Simulation summary

HgBeSe2 (space group Pna2_1, orthorhombic) by r²SCAN → computed E_g (nonpolar reference) 1.44 eV
1T-LiTiS2 by HSE06 → computed minimum vertical gap between the valence and conduction bands 1.49 eV
RbPdF5 (space group Imma, orthorhombic) by r²SCAN → electron effective mass m* 1.60 m_0
In2GeSe (space group I-42d), Se on In's site, in the growth that favours it most by r2SCAN+rVV10 with HSE06 band edges → defect formation energy at the valence band maximum (q = +3) 3.13 eV, defect formation energy at the valence band maximum (q = +2) 2.69 eV, defect formation energy at the valence band maximum (q = +1) 2.42 eV, defect formation energy at the valence band maximum (q = 0) 2.46 eV, defect formation energy at the valence band maximum (q = -1) 2.94 eV
Ru2GaP (space group P4/mmm, tetragonal) by r²SCAN → L* 75, colour parameter a* -2, yellowness (b*) -8, chroma (C*_ab) 8
ordered Mg0.5Zn1.5VO4 (space group R-3m, rhombohedral) by r²SCAN → ρ_calc 5.085 g/cm^3, ⟨d_NN⟩ 1.893 Å, a-axis lattice constant 5.909 Å, unit-cell edge length c 14.59 Å, avg. distance from Mg to its 6 NNs 2.080 Å, avg. distance from Zn to its 6 NNs 2.099 Å
Mn5Si (space group Cmmm) by r2SCAN+SOC → MCA constant 0.029 MJ/m³, magnetic anisotropy ΔE 0.0029 meV per magnetic atom, μ₀M_spin 0.30 T
ordered Hf0.875Zr0.125O2 (space group P1, triclinic) by r²SCAN → formation energy per atom -3.77 eV/atom
InBr2I (space group P6_3/mmc, hexagonal) by MACE-MPA-0 (machine-learned potential) (remark: doubtful: it relaxed to a cell whose proportions differ from the given one's by over 8%) → elastic tensor component C11 15.81 GPa, elastic tensor component C12 10.67 GPa, elastic tensor component C13 12.31 GPa, elastic tensor component C33 21.17 GPa, elastic tensor component C44 -1.07 GPa
PrCu2Si2 (space group I4/mmm, tetragonal) by r²SCAN → rms atomic displacement of praseodymium per Cartesian direction at 298 K 0.067 Å, rms atomic displacement of copper per Cartesian direction at 298 K 0.086 Å, rms atomic displacement of silicon per Cartesian direction at 298 K 0.074 Å
BiAuTe (space group P3m1, trigonal) by r2SCAN+rVV10 → ε_2^inter(3 eV) 7.4, ε_2^inter(5 eV) 3.1
CsTlSnO3 (space group C2/c) by r²SCAN → m_h at 3° to [001] 0.38 m_0, hole effective mass at 3° from the normal to the bc plane 11 m_0, b-axis hole effective mass 48 m_0
ordered Mo0.75W0.25C (space group Cm, monoclinic) by RPA@r2SCAN (remark: doubtful: it includes the strain energy of another functional's geometry) → formation energy per atom 0.29 eV/atom
defect chalcopyrite ZnGa2Se4, Zn-site Li (Li_Zn) by DD-RSH-CAM (remark: further charges may be stable) → (0/-1) CTL above the VBM 0.41 eV, (0/-1) CTL below the CBM 2.58 eV
Ni2Cu3Ga (space group Cmcm) by r²SCAN → product of resistivity and electron mean free path along the least favourable axis 11.2 ×10⁻¹⁶ Ω m²
Rb2FeBr5 (space group I4mm, tetragonal) by TM (remark: not the ground state) → maximum local spin moment 3.773 Bohr magnetons